DFT results

Q: What does r2SCAN give for the actinium indium plutonium oxide AcInPuO6 [P-31c]?
A: The energy of formation is -2.71 eV/atom.